tetragonal Co₆CuRuAl₄ [I4mm, No. 107] | DFT-LDA (remark: doubtful: it includes the strain energy of another functional's geometry) | energy of mixing ΔE_mix (reference states: Co₃CuAl₂ and Co₃RuAl₂, both in space group P4mm) 16.07 meV/atom